{"formula": "TaRuIrCo", "sg": "Pmmm", "xc": "PET-OMat-S (machine-learned potential)", "unit cell volume (Z = 1) [Å³]": 56.15}